Simulation summary

compound & symmetry & system & theory & result \\
\hline
monoclinic Mg2CoTa2O8 & C2/c & T = 600 K & r²SCAN+U & 50% thermal conductivity accumulation frequency 58 1/cm; 90% thermal conductivity accumulation frequency 357 1/cm \\
cubic Ba4GeP4 & P-43n & T = 600 K & r²SCAN+rVV10 & 50% thermal conductivity accumulation frequency 28 1/cm; 90% thermal conductivity accumulation frequency 46 1/cm \\
rhombohedral La6UO12 & R-3 & T = 600 K & r2SCAN & 50% thermal conductivity accumulation frequency 52 1/cm; 90% thermal conductivity accumulation frequency 123 1/cm \\
rocksalt strontium monoxide & - & T = 600 K & r2SCAN & 50% thermal conductivity accumulation frequency 59 1/cm; 90% thermal conductivity accumulation frequency 171 1/cm \\
Mn3B7O13F & R3c & at 300 K & r²SCAN+U & 50% thermal conductivity accumulation frequency 78 1/cm; 90% thermal conductivity accumulation frequency 210 1/cm \\
tetragonal BiAlCrO6 & P42nm & T = 600 K & r2SCAN & 50% thermal conductivity accumulation frequency 73 1/cm; 90% thermal conductivity accumulation frequency 260 1/cm \\
hexagonal Ba3Fe2TeO9 & P63mc & T = 300 K & r²SCAN+U & 50% thermal conductivity accumulation frequency 56 1/cm; 90% thermal conductivity accumulation frequency 185 1/cm \\
monoclinic AgMgP2O7 & C2 & T = 600 K & r2SCAN & 50% thermal conductivity accumulation frequency 76 1/cm; 90% thermal conductivity accumulation frequency 320 1/cm \\
Mg4MnO5 & C2/m & at 300 K & r²SCAN+U & 50% thermal conductivity accumulation frequency 107 1/cm; 90% thermal conductivity accumulation frequency 333 1/cm \\
orthorhombic Fe2GeS4 (iron thiogermanate) & Pnma & T = 600 K & r2SCAN & 50% thermal conductivity accumulation frequency 48 1/cm; 90% thermal conductivity accumulation frequency 116 1/cm \\
WTe2 & R3m & at 300 K & r²SCAN+rVV10 & 50% thermal conductivity accumulation frequency 47 1/cm; 90% thermal conductivity accumulation frequency 86 1/cm \\
monoclinic NiAu2GaO6 & C2/c & T = 300 K & r²SCAN+U & 50% thermal conductivity accumulation frequency 62 1/cm; 90% thermal conductivity accumulation frequency 132 1/cm \\
monoclinic Ba3B6O11(OH)2 & Pc & T = 600 K & r2SCAN & 50% thermal conductivity accumulation frequency 75 1/cm; 90% thermal conductivity accumulation frequency 655 1/cm \\
fergusonite gadolinium orthoniobate & - & T = 600 K & r2SCAN & 50% thermal conductivity accumulation frequency 72 1/cm; 90% thermal conductivity accumulation frequency 385 1/cm \\
Y2RuO6 & P21/c & at 600 K & r2SCAN & 50% thermal conductivity accumulation frequency 50 1/cm; 90% thermal conductivity accumulation frequency 197 1/cm \\
monoclinic PrTaO4 (praseodymium orthotantalate) & P21/c & T = 300 K & r2SCAN & 50% thermal conductivity accumulation frequency 65 1/cm; 90% thermal conductivity accumulation frequency 259 1/cm \\
tetragonal ordered FeSe0.5S0.5 & P4mm & T = 600 K & r²SCAN+rVV10 & 50% thermal conductivity accumulation frequency 45 1/cm; 90% thermal conductivity accumulation frequency 127 1/cm \\
tetragonal CuPN2 & I-42d & T = 600 K & r2SCAN & 50% thermal conductivity accumulation frequency 52 1/cm; 90% thermal conductivity accumulation frequency 398 1/cm \\
monoclinic Rb2CuV2O4(PO4)2 & P21/c & T = 300 K & r2SCAN & 90% thermal conductivity accumulation frequency 367 1/cm \\
KHo2CuSe4 & Cmcm & at 300 K & r²SCAN+rVV10 & 50% thermal conductivity accumulation frequency 36 1/cm; 90% thermal conductivity accumulation frequency 83 1/cm \\
trigonal CrTiAsO6 & P-31c & T = 300 K & r²SCAN+U & 50% thermal conductivity accumulation frequency 91 1/cm; 90% thermal conductivity accumulation frequency 224 1/cm \\
trigonal MgZn2F6 & P-31m & T = 300 K & r2SCAN & 50% thermal conductivity accumulation frequency 72 1/cm; 90% thermal conductivity accumulation frequency 236 1/cm \\
tetragonal MgMnTe2 & P-4m2 & T = 300 K & r²SCAN+rVV10 & 50% thermal conductivity accumulation frequency 28 1/cm; 90% thermal conductivity accumulation frequency 59 1/cm \\
tetragonal K2PtCl4 (dipotassium tetrachloroplatinate) & P4/mmm & T = 300 K & r²SCAN+rVV10 & 50% thermal conductivity accumulation frequency 33 1/cm; 90% thermal conductivity accumulation frequency 112 1/cm \\
fergusonite terbium orthotantalate & - & T = 600 K & r2SCAN & 50% thermal conductivity accumulation frequency 70 1/cm; 90% thermal conductivity accumulation frequency 381 1/cm \\
rhombohedral CrVF6 & R-3 & T = 300 K & r²SCAN+U & 50% thermal conductivity accumulation frequency 86 1/cm; 90% thermal conductivity accumulation frequency 260 1/cm \\
monoclinic AgIn(SeO4)2 & C2/m & T = 300 K & r2SCAN & 50% thermal conductivity accumulation frequency 50 1/cm; 90% thermal conductivity accumulation frequency 203 1/cm \\
monoclinic YTiO3F & C2/m & T = 600 K & r2SCAN & 50% thermal conductivity accumulation frequency 62 1/cm; 90% thermal conductivity accumulation frequency 399 1/cm \\
monoclinic ordered BaTe0.2S0.8 & C2/m & T = 600 K & r²SCAN+rVV10 & 50% thermal conductivity accumulation frequency 33 1/cm; 90% thermal conductivity accumulation frequency 82 1/cm \\
orthorhombic Sr2ThH8 & Immm & T = 300 K & r2SCAN & 50% thermal conductivity accumulation frequency 70 1/cm; 90% thermal conductivity accumulation frequency 140 1/cm \\
hexagonal BaSn3O4 & P-62c & T = 600 K & r2SCAN & 50% thermal conductivity accumulation frequency 35 1/cm; 90% thermal conductivity accumulation frequency 143 1/cm \\
BaSrZn2F8 & I-4 & at 300 K & r2SCAN & 50% thermal conductivity accumulation frequency 37 1/cm; 90% thermal conductivity accumulation frequency 161 1/cm \\